Simulation summary

a learned potential, harmonic, at constant volume, on a structure that the potential relaxed and DFT didn't gives As2O7Zn2 [C2/c, #15] a harmonic heat capacity at 298 K by a learned potential of 198 J/(mol K). DFT-r2SCAN gives Sr2Cu3InGe4 [P-4m2] a distance to the convex hull of 34 meV per atom, an E_coh of 3.69 eV/atom, a DOS(EF) of 0.30 per eV per atom, a band-structure Sommerfeld coefficient γ_band of 7.1 mJ/(mol K²) and a density ρ of 6.48 g/cm³.